Compound & Space group & Functional & Result \\
\hline
C$_{3}$Mo$_{2}$N$_{4}$Ti$_{5}$ & Cm, no. 8 & MACE-MPA-0 (machine-learned potential) & unit cell volume 276.4 Å³; number of formula units Z 2 \\
LiN$_{3}$Si$_{2}$ & Cmc2$_{1}$, no. 36 & DFT (PBE) & volume of the unit cell (24 atoms) 237.6 Å³; volume per atom 9.900 Å³ \\
Ga$_{5}$PtSc$_{3}$ & P$\bar{6}$2m, no. 189 & DFT (PBEsol) & unit cell volume (9 atoms) 153.6 Å³ \\
MoS$_{2}$Se$_{2}$Sn & C2/m, no. 12 & rVV10 & unit cell volume 276.6 Å³; number of atoms in the cell 12 \\